Calculated properties

PBEsol+DMFT gives Nb2S3Se in Pm a linear specific heat coefficient γ of 12.228 mJ/(mol K²).